First-principles data

## WB₆O₁₂ [R3̄, rhombohedral]
DFT-r2SCAN results
volume of the unit cell (hexagonal axes, Z = 3): 802.6 Å³
volume per atom: 14.08 Å³

## EuAu [Pnma]
DFT-r2SCAN results
unit cell volume: 216.9 Å³
number of formula units Z: 4

## CuAu-ordered Ga2PAs [P-4m2]
DFT-PBEsol results
volume of the conventional unit cell: 85.32 Å³
number of formula units Z: 1

## TaNi₂Au [Fmmm, orthorhombic]
DFT-r2SCAN results
volume of the conventional unit cell (Z = 4): 219.5 Å³

## BaTaO₃ [Pm3̄m, cubic]
SevenNet-l3i5 (machine-learned potential) results
volume of the conventional unit cell: 70.47 Å³
number of atoms in the cell: 5

## iron thiophosphate (FePS₃) [C2/m, monoclinic]
r2SCAN+rVV10 results
cell volume V: 388.0 Å³
number of atoms in the cell: 20

## ordered Sr₀.₅Ca₀.₅O₂ [C2, monoclinic]
DFT-HSE06 results
volume of the unit cell: 168.3 Å³
number of atoms in the cell: 12

## Li₂CuSiP [R3m, rhombohedral]
DFT-PBE results
cell volume (hexagonal axes): 224.7 Å³
number of formula units Z: 3
volume per atom: 14.98 Å³

## TiRhPdGa [F4̄3m, cubic]
OFR2 results
unit cell volume (16 atoms): 229.2 Å³

## Li4BaZn [Cmmm]
DFT-r2SCAN results
unit cell volume (Z = 2): 310.8 Å³
volume per atom: 25.90 Å³

## Ta₃CdN [Cmcm, orthorhombic]
DFT-PBEsol results
unit cell volume: 306.4 Å³
number of formula units Z: 4

## K₂InBiBr₆ [R3, rhombohedral]
MACE-MPA-0 (machine-learned potential) results
volume of the conventional unit cell (hexagonal axes, Z = 3): 1232 Å³
volume per atom: 41.07 Å³

## PdNiIn3 [P3m1]
DFT-PBEsol results
unit cell volume: 92.59 Å³
number of formula units Z: 1

## Ba₂HfSe₄ [P2₁/m, monoclinic]
DFT-r2SCAN results
cell volume: 473.3 Å³
number of formula units Z: 2

## LaIrRhSnP [P4/nmm, tetragonal]
PET-OMat-S (machine-learned potential) results
volume of the unit cell: 191.0 Å³
number of atoms in the cell: 10

## Rb₂AuI [P4/mmm, tetragonal]
PET-OMat-S (machine-learned potential) results
cell volume (Z = 1): 166.1 Å³

## Sr₂Ni₃ZnAs₄ [P4̄m2, tetragonal]
DFT-r2SCAN results
unit cell volume: 178.4 Å³
number of atoms in the cell: 10

## LaAlSi [P-6m2]
DFT (LDA) results
cell volume V (Z = 1): 65.51 Å³
volume per atom: 21.84 Å³

## BaPdBi₂ [Cmmm, orthorhombic]
r2SCAN+rVV10 results
unit-cell volume: 244.6 Å³
number of atoms in the cell: 8
volume per atom: 30.58 Å³

## KSrCeSbO₆ [F4̄3m, cubic]
r2SCAN+rVV10 results
conventional cell volume (Z = 4): 584.4 Å³
volume per atom: 14.61 Å³

## germanium (Ge) [R3̄m, rhombohedral]
r2SCAN+SOC results
conventional cell volume (hexagonal axes, 3 atoms): 57.71 Å³

## MgZr₃Co₂ [P4/mmm, tetragonal]
EAM (force field) results
cell volume (Z = 1): 108.6 Å³

## MnCo4Cd2In [Pmmm]
DFT-PBEsol results
unit-cell volume (Z = 1): 108.9 Å³

## Sb2Se2Te [R-3m]
rVV10 results
cell volume (hexagonal axes): 450.4 Å³
number of atoms in the cell: 15